We ran r²SCAN+rVV10 with HSE06 band edges on molybdenum at the indium position (Mo(In)) in indium phosphide (in the growth that favours it most) and found that its formation energy with Fermi level in mid gap is 2.49 eV.
We ran HSE06 hybrid DFT on a vacancy–beryllium defect pair (V(B)–Be(B)) in cubic boron nitride [F-43m] (remark: Be_B–v_B(-4) may not be converged; Be_B–v_B can rearrange into a lower defect; v_B(-3) may not be converged) and found that its binding energy (positive if they attract) (Fermi level at the conduction band's bottom) is -2.32 eV.